Computed values

We ran Meep, on r2SCAN+rVV10 on tetragonal Sc3MgIn4 [I4/mmm] and found that its extinction ratio of the wire-grid polariser at a wavelength of 248 nm is 27.8 dB and its wire-grid polarizer transmittance at 248 nm is 53 %.